DFT results

Ca4SnGeTe6 (space group C2/m) by PBEsol => cell volume 731.6 Å³, number of formula units Z 2
rhombohedral B<sub>2</sub>GaLaO<sub>6</sub> (space group R3) by MACE-MPA-0+D3(BJ) (machine-learned potential) => unit cell volume (hexagonal axes) 353.5 Å³, number of formula units Z 3
monoclinic Ge<sub>6</sub>Si (space group C2/m) by PBE => unit cell volume 651.8 Å³, number of formula units Z 4
orthorhombic Al-Cu compound AlCu<sub>3</sub> (space group Pmmn) by PBEsol => volume of the conventional unit cell (8 atoms) 95.31 Å³, volume per atom 11.91 Å³
Ge3Hf3N8 (space group P-6) by PBEsol => cell volume 203.0 Å³, number of atoms in the cell 14
NbIr3Ga2 (space group P4/mmm) by r2SCAN => volume of the unit cell (6 atoms) 86.76 Å³
trigonal CuCl<sub>2</sub> (copper chloride) (space group P-3m1) by r2SCAN+D3(BJ) => volume of the conventional unit cell 59.15 Å³, number of formula units Z 1
hexagonal UPt<sub>4</sub>B (uranium platinum boride) (space group P6/mmm) by HSE06 => cell volume (12 atoms) 193.0 Å³